Crystal & Space group & Functional & Result \\
\hline
Rb₃PO₃S & R3c & DFT-r2SCAN & electron mass (in the ab plane) 0.47 m_e; electron mass (along c) 0.39 m_e \\
Tl₃BrF₂ & P2₁/m & r²SCAN+rVV10 & electron mass (along b) 0.50 m_e; electron mass (at 9° from the normal to the ab plane) 0.51 m_e; electron mass (at 9° from a) 2.4 m_e \\
BaAsS₂ & C2 & r²SCAN+rVV10 & electron mass (at 2° from a) 0.31 m_e; electron mass (along b) 0.38 m_e; electron mass (at 2° from the normal to the ab plane) 1.3 m_e \\
ZnMg₃O₄ & Cmmm & DFT-r2SCAN & electron mass (along a) 0.33 m_e; electron mass (along c) 0.34 m_e; electron mass (along b) 0.34 m_e \\
NpCe₂Tl₃S₆ & C2/m & r²SCAN+rVV10 & electron mass (at 13° from [101]) 7.1 m_e; electron mass (at 9° from [10−1]) 9.3 m_e; electron mass (along b) 10 m_e \\
BeAl2O4 & Pnma & DFT-r2SCAN & electron mass (along b) 0.42 m_e; electron mass (along a) 0.44 m_e; electron mass (along c) 0.47 m_e \\
Na3DyY2S6 & C2/m & DFT-r2SCAN & electron mass (along a) 0.51 m_e; electron mass (along b) 0.51 m_e; electron mass (normal to the ab plane) 0.73 m_e \\
FeCsIO₆ & P312 & DFT-r2SCAN & electron mass (in the ab plane) 3.2 m_e \\